r²SCAN gives Ti$_{4}$InSnC$_{2}$ (P$\bar{6}$m2, hexagonal) an energy above hull (E$_{hull}$) of 0.0 meV atom⁻¹, an E$_{coh}$ of 5.75 eV per atom, an electronic density of states at the Fermi level N(E$_{F}$) of 0.38 per eV per atom, an unrenormalized Sommerfeld coefficient γ$_{0}$ of 7.20 mJ/(mol K²), a density of 6.24 g/cc and an E$_{form}$ (SOC) of -0.800 eV per atom.
r²SCAN+rVV10 predicts that amorphous Si50La40B10 oxide (remark: a learned potential made the glass) has a phonon entropy S$_{ph}$ (T = 300 K) of 2.23 k_B per atom and a ZPVE of 86.6 meV atom⁻¹.